{"compound": "Cu14GaSi", "space_group": "Amm2", "method": "r2SCAN", "ρλ along the worst axis [×10⁻¹⁶ Ω m²]": 10.7}
{"compound": "LaCuZnSi₂", "space_group": "I4̄m2, no. 119", "method": "r2SCAN", "ρλ along the worst axis [×10⁻¹⁶ Ω m²]": 28.9}
{"compound": "Au₂ZrGe", "space_group": "P4/mmm, no. 123", "method": "r2SCAN", "ρλ along the worst axis [×10⁻¹⁶ Ω m²]": 40.0}
{"compound": "LaIr4Zn8", "space_group": "I4/mmm", "method": "r2SCAN", "ρλ along the worst axis [×10⁻¹⁶ Ω m²]": 20.4}
{"compound": "HfFe₆Zn₆", "space_group": "Immm, no. 71", "method": "r2SCAN", "ρλ along the worst axis [×10⁻¹⁶ Ω m²]": 20.2, "current spin polarisation P [%]": 73}
{"compound": "ScRh6Sb4", "space_group": "P-6m2", "method": "r2SCAN", "ρλ along the worst axis [×10⁻¹⁶ Ω m²]": 28.5}
{"compound": "Zr2Zn", "space_group": "I4/mmm", "method": "r2SCAN", "ρλ along the worst axis [×10⁻¹⁶ Ω m²]": 16.7}
{"compound": "Mg₅PtAu₄", "space_group": "P4/mmm, no. 123", "method": "r2SCAN", "ρλ along the worst axis [×10⁻¹⁶ Ω m²]": 11.4}
{"compound": "Ta₂NbMo₂", "space_group": "C2/m, no. 12", "method": "r2SCAN", "ρλ along the worst axis [×10⁻¹⁶ Ω m²]": 9.30}
{"compound": "LaRuZn₂", "space_group": "Pnma, no. 62", "method": "r2SCAN", "ρλ along the worst axis [×10⁻¹⁶ Ω m²]": 58.8}
{"compound": "Zr₂Rh₅As", "space_group": "Pbam, no. 55", "method": "r2SCAN", "ρλ along the worst axis [×10⁻¹⁶ Ω m²]": 509}
{"compound": "SrLa2Sn9", "space_group": "P4/mmm", "method": "r2SCAN", "ρλ along the worst axis [×10⁻¹⁶ Ω m²]": 12.9}
{"compound": "Ca₂LaAg₃", "space_group": "P4/mmm, no. 123", "method": "r2SCAN", "ρλ along the worst axis [×10⁻¹⁶ Ω m²]": 16.6}
{"compound": "Ca₂MgAg₃Zn₄", "space_group": "P4̄m2, no. 115", "method": "r2SCAN", "ρλ along the worst axis [×10⁻¹⁶ Ω m²]": 15.6}
{"compound": "Mg₂Zn₂Ga₇", "space_group": "C2/m, no. 12", "method": "r2SCAN", "ρλ along the worst axis [×10⁻¹⁶ Ω m²]": 16.1}
{"compound": "MgZr₅In₃", "space_group": "P6₃/mcm, no. 193", "method": "r2SCAN", "ρλ along the worst axis [×10⁻¹⁶ Ω m²]": 43.1}